First-principles data

When orthorhombic Ti$_{3}$Fe$_{2}$Rh$_{3}$Sn$_{3}$ [Imm2] is calculated with DFT (r2SCAN), the unit cell volume is 356.4 Å³ and the number of atoms in the cell is 22.